DFT results

Crystal & Symmetry & Case & Theory & Remark & Result & experimental value \\
\hline
tetragonal ordered In$_{0.2}$Ga$_{0.4}$Al$_{0.4}$N & I$\bar{4}$m2 & - & PET-OMat-S (machine-learned potential) & - & modulus of rigidity (Hill average) 94.15 GPa; isotropic Young's modulus in the Voigt–Reuss–Hill (VRH) scheme 237.2 GPa; elastic constant C$_{11}$ 317.1 GPa; elastic constant C$_{12}$ 46.91 GPa; elastic constant C$_{13}$ 129.3 GPa; elastic constant C$_{33}$ 233.1 GPa & - \\
cubic K$_{2}$NaAlF$_{6}$ (dipotassium sodium aluminum hexafluoride) & Fm$\bar{3}$m & electrons & r2SCAN + spin-orbit coupling & - & peak thermoelectric power factor per relaxation time at 300 K 3.1 ×10¹⁰ W/(m K² s); peak thermoelectric power factor per relaxation time at 600 K 8.6 ×10¹⁰ W/(m K² s); peak thermoelectric power factor per relaxation time at 900 K 16 ×10¹⁰ W/(m K² s) & - \\
orthorhombic ordered CdTe$_{0.25}$S$_{0.75}$ & Pmn2$_{1}$ & pair: S Te & a learned potential & - & lowest two-atom swap energy from a machine-learned potential (MLIP-relaxed cells, no DFT relaxation) 0.09 eV; MLIP energy of the most stable alternative ordering relative to the crystal (smallest cells, or any cell if clearly below the crystal, relaxed with the MLIP but not DFT) 1 meV/atom & - \\
trigonal Br$_{8}$Co$_{2}$CuRb & P$\bar{3}$ & - & r2SCAN+U+rVV10 & - & saturation magnetization 0.14 T; P(E$_{F}$) 83 % & - \\
monoclinic Cl$_{2}$Cu$_{2}$O$_{6}$Se$_{2}$Sr & P2$_{1}$ & - & r2SCAN & - & hole effective mass along b 7.4 m0; hole effective mass m$_{h}$* at 22° from [100] 31 m0 & - \\
triclinic C$_{14}$H$_{10}$Br$_{4}$FeS$_{9}$ & P$\bar{1}$ & - & rVV10 & - & magnetic moment 0.13 Bohr magnetons per atom & - \\
rhombohedral CaMgO$_{2}$ & R$\bar{3}$m & -2.4% isotropic strain within the (0001) plane & r2SCAN+D3(BJ) & - & wavenumber of the lowest-lying optical phonon at the Brillouin zone centre (negative if imaginary) 230.5 1/cm; mean electronic dielectric constant ε$_{∞}$ 3.387; orientationally averaged refractive index in the long-wavelength limit 1.840; birefringence (n$_{e}$ − n$_{o}$) 0.017 & - \\
orthorhombic CaMg$_{2}$Pt & Pnma & - & r2SCAN & - & single-crystal elastic constant C44 26.9 GPa; single-crystal elastic constant C55 23.3 GPa; single-crystal elastic constant C66 36.1 GPa & - \\
Ca3MgO4 & Cmmm & interstitial H & DD-RSH-CAM & - & (+/−) charge transition level above the VBM 5.02 eV; (+/−) charge transition level below the CBM 2.29 eV & - \\
orthorhombic Ba$_{2}$InS$_{5}$Y & Cmc2$_{1}$ & electrons & r2SCAN + spin-orbit coupling & - & Seebeck coefficient (1e+18 cm⁻³ doping, 300 K) -366 uV/K; Seebeck coefficient (1e+19 cm⁻³ doping, 300 K) -181 uV/K; Seebeck coefficient (1e+20 cm⁻³ doping, 300 K) -64 uV/K & - \\
TaTiCo2 & P4/mmm & -1.5% uniaxial strain along [001] & PBEsol+DMFT & - & largest persistent d-electron local moment in the paramagnet 0.418 Bohr magnetons; maximum equal-time d-shell moment 1.616 Bohr magnetons; quasiparticle mass renormalization 1.545 & - \\
triclinic AuPSe$_{4}$ & P$\bar{1}$ & - & r2SCAN+rVV10 shifted to the HSE06 gap & - & calculated absorption edge offset above E$_{g}$ 0.26 eV; threshold energy for direct absorption of 10 per micrometer 2.28 eV; direct contribution to the absorption coefficient at 589 nm 7.4 per μm; ideal solar conversion efficiency of a 0.5 micron thick PV cell without phonon-assisted absorption 20.8 % & - \\
melanothallite (Cl$_{2}$Cu$_{2}$O) & - & - & HSE06 & - & largest absolute integrated magnetization in any Cu atomic sphere 0.68 Bohr magnetons; largest absolute integrated magnetization in any Cl atomic sphere 0.12 Bohr magnetons & ordered moment = 0.64 μB (for Cu, powder neutron diffraction) \\
Ti$_{5}$Si$_{3}$ on top of Ga$_{2}$AsSb(110) & - & - & r2SCAN & - & interface energy E$_{int}$ 0.911 J m-2 & - \\
rhombohedral Mo$_{5}$Ta$_{2}$ & R$\bar{3}$m & - & r2SCAN & metallic, and in good metals electrons carry most of the heat & bulk-to-shear modulus ratio 2.28; longitudinal wave speed c$_{L}$ 5.73 km s⁻¹; transverse sound velocity 3.02 km s⁻¹; average sound speed v$_{avg}$ 3.37 km s⁻¹; T$_{D}$ 397 K; κ$_{L}$,min 1.0 W/m-K & - \\
monoclinic Ga$_{5}$Te$_{8}$Tl & P2 & - & r2SCAN+rVV10 & - & crystal density 5.69 g/cm3; cohesive energy per atom 3.02 eV/atom & - \\
orthorhombic Li$_{3}$NbO$_{4}$ (trilithium niobate) & Pmn2$_{1}$ & holes & HSE06 + spin-orbit coupling & The holes are so heavy that they may hop rather than move in bands, which the calculation assumes & Seebeck coefficient (1e+18 cm⁻³ doping, 600 K) 889 uV/K; Seebeck coefficient (1e+19 cm⁻³ doping, 600 K) 691 uV/K; Seebeck coefficient (1e+20 cm⁻³ doping, 600 K) 493 uV/K; Seebeck coefficient (1e+21 cm⁻³ doping, 600 K) 297 uV/K & - \\
orthorhombic B$_{5}$Be$_{2}$GdO$_{11}$ & Pna2$_{1}$ & - & r2SCAN & - & convex hull distance ΔE$_{hull}$ 0.0 meV/atom; cohesive energy per atom 6.76 eV/atom; crystal density 3.59 g/cm3 & - \\
triclinic Mo$_{2}$Se$_{5}$ & P1 & - & r2SCAN+rVV10 & - & V/N 21.9 A^3/atom & - \\
orthorhombic Pb$_{4}$S$_{4}$TeZn & Imm2 & - & PBEsol & - & V/N 32.4 A^3/atom & - \\
cubic Ga$_{6}$InSr$_{12}$ & Im$\bar{3}$ & - & r2SCAN & - & modulus of hydrostatic compression 18.3 GPa & - \\
monoclinic NiPtTa & C2/m & at a pressure of 6 GPa & r2SCAN & - & a 4.662 Å; cell parameter along the b axis 8.185 Å; unit cell dimension c 9.065 Å; crystal density 16.69 g/cm3; average nearest-neighbor distance 2.567 Å; minimum first-shell coordination distance d$_{min}$ of Ta 2.490 Å & - \\
monoclinic Ir$_{4}$Mg$_{5}$Sn & C2/m & - & r2SCAN & - & d$_{NN}$(Mg–Ir) 2.65 Å; d$_{NN}$(Ir–Sn) 2.69 Å; d$_{NN}$(Mg–Sn) 2.75 Å & - \\
orthorhombic As$_{2}$Ba$_{2}$Bi & Immm & - & r2SCAN+rVV10 & - & average Bader volume per Ba atom 28.1 Å3; average Bader volume per Bi atom 37.8 Å3; average Bader volume per As atom 31.6 Å3 & - \\